First-principles data

r2SCAN+DMFT at 600 K with U = 5.7 eV, J = 0.76 eV and a fixed double counting predicts that Mo3Cr [No. 129] (u: 5.7, j: 0.76, double counting: fixed, bands: r2scan, kelvin: 600) has a magnetic ions' share of the states at the poorer edge of the gap by DMFT, taken as 0 if there is no gap or a wide band sets it of 0.00 %.